DFT results

- Cu2MnTi3Se8 in R-3m: r2SCAN volume of the conventional unit cell (hexagonal axes, 42 atoms) 877.4 Å³
- V2PdAgS4 in P-3m1: PBEsol unit cell volume (Z = 1) 126.1 Å³, volume per atom 15.76 Å³
- TaRuN2 in Pmm2: r2SCAN unit cell volume (Z = 1) 44.32 Å³
- MoReS4 in P-6m2: rev-vdW-DF2 cell volume V (Z = 1) 106.0 Å³
- Ru2VGe in Fm-3m: BEEF-vdW cell volume V 220.3 Å³, number of atoms in the cell 16
- Si3As4 in Fd-3m: r2SCAN cell volume V (56 atoms) 1109 Å³
- Li2CuAsO4 in Pmn21: r2SCAN conventional cell volume (Z = 2) 173.9 Å³
- CoNiRu6 in Cmmm: PET-OMat-S (machine-learned potential) volume of the unit cell (16 atoms) 217.3 Å³
- Ti2RuNi2Pt5 in P4/mmm: PET-OMat-S (machine-learned potential) unit cell volume (10 atoms) 144.2 Å³
- Ga2Al3P3As2 in R3m: PET-OMat-S (machine-learned potential) volume of the unit cell (hexagonal axes, 30 atoms) 658.2 Å³
- Ti4Ni2O in Fd-3m: vdW-DF2 conventional cell volume 1533 Å³, number of formula units Z 16
- Ni3Au2CuSn6 in P-31m: PBEsol volume of the conventional unit cell 224.2 Å³, number of formula units Z 1
- dititanium nitride (Ti2N) in R-3m: PET-MAD-S 1.6 (machine-learned potential) unit cell volume (hexagonal axes, Z = 3) 112.1 Å³
- CdSnO3 in R32: MACE-MPA-0 (machine-learned potential) volume of the conventional unit cell (hexagonal axes, Z = 6) 401.1 Å³
- MgZn2-type BaMg2: PBEsol volume of the conventional unit cell (Z = 4) 388.3 Å³
- BaSrZnO2Br2 in Cm: r2SCAN cell volume 329.9 Å³, number of formula units Z 2
- stannite Cu2HgGeTe4: PBEsol cell volume V 447.4 Å³, number of atoms in the cell 16
- V4NbGa3 in I4/mmm: PET-OMat-S (machine-learned potential) unit cell volume 234.8 Å³, number of atoms in the cell 16
- Al4TeSeS2 in P3m1: PBE+D3(BJ) cell volume V 194.0 Å³, number of formula units Z 1, volume per atom 24.25 Å³
- MnFe3 in Pmmn: PBEsol conventional cell volume (Z = 2) 79.23 Å³
- Fe3Co3Si2 in R3m: r2SCAN unit cell volume (hexagonal axes) 260.4 Å³, number of atoms in the cell 24
- Ti3Mo3C2P4 in P-3m1: r2SCAN unit-cell volume (12 atoms) 160.0 Å³
- iron platinum (FePt) in R-3m: MEAM (force field) cell volume (hexagonal axes) 81.02 Å³, number of atoms in the cell 6
- LaSiGeTaO8 in I-4m2: PBE volume of the conventional unit cell (Z = 2) 299.6 Å³
- ScIn3N4 in Pm-3m: LDA conventional cell volume 97.21 Å³, number of atoms in the cell 8
- Mo2Os2N in P-6m2: vdW-DF-cx unit-cell volume (10 atoms) 126.4 Å³
- KRhSe2 in R-3m: PBEsol conventional cell volume (hexagonal axes, Z = 3) 267.6 Å³, volume per atom 22.30 Å³
- Sn3Bi2 in P-3m1: PBEsol cell volume (5 atoms) 169.5 Å³
- La4SbAs2Te in P2/m: HSE06 volume of the unit cell 253.9 Å³, number of atoms in the cell 8
- Tl3In2O5(OH)5 in Pmn21: r²SCAN+rVV10 unit cell volume 425.6 Å³, number of atoms in the cell 40
- Ta2W2Se6TeS in Cm: BEEF-vdW unit cell volume 561.1 Å³, number of formula units Z 2
- Ag8MgZn15Ga8S32 in I-4: r²SCANh cell volume 2638 Å³, number of atoms in the cell 128